Simulation summary

crystal; space group; method; remark; net magnetic moment μ [μB/atom]
triclinic Li₃WO₄; P1̄; DFT-r2SCAN; -; 0.00
orthorhombic DyPdGa₂; Cmcm; DFT-r2SCAN; 4f moments left out; 0.00
tetragonal SrRh₂B₂; I4/mmm; DFT-PBE; -; 0.00
orthorhombic Hg₄SF₂; Fmm2; r2SCAN+D4; -; 0.00
tetragonal dizirconium silicide; I4/mcm; DFT-r2SCAN; -; 0.00
hexagonal YGe₂Br₆F; P6̄m2; r2SCAN+rVV10; -; 0.00
Rb2AgMnCl6; Fm-3m; r2SCAN+U+rVV10; -; 0.40
ZrRuSb; F-43m; r2SCAN+rVV10; -; 0.00
SbAsF8; P1; r2SCAN+D3; -; 0.00
orthorhombic molybdenum(IV) oxide; Imm2; DFT-PBEsol; -; 0.00
cubic ammonium chloride; F4̄3m; DFT-PBE; -; 0.00
tetragonal LiBiTe₂; I4₁/amd; rev-vdW-DF2; -; 0.00
rhombohedral CaSb₂Te₄; R3̄m; rev-vdW-DF2; -; 0.00
tetragonal LiAgSnTe₂; P4/nmm; HSEsol; -; 0.00
tetragonal AgBrCl; I4/mmm; r2SCAN+rVV10; -; 0.00
tetragonal BaCoF₄; I4̄2m; DFT-r2SCAN; -; 0.00
tetragonal Ac₂MnO₄; I4/mmm; r2SCAN+rVV10; -; 0.00
tetragonal ordered Hg₀.₅Zn₀.₅Cl₂; I4̄; r2SCAN+rVV10; -; 0.00
orthorhombic Li₂MnN₂; Ibam; DFT-r2SCAN; -; 0.00
monoclinic K₂HfS₃; C2/c; DFT-r2SCAN; -; 0.00
orthorhombic ScCrFeSi₂; Pbcm; DFT-r2SCAN; -; 0.00
orthorhombic CaSiP₂; Fdd2; r2SCAN+rVV10; -; 0.00
fluorite cadmium difluoride; Fm3̄m; r2SCAN+rVV10; -; 0.00
cubic Na₆NiCl₈; Fm3̄m; r2SCAN+U; -; 0.00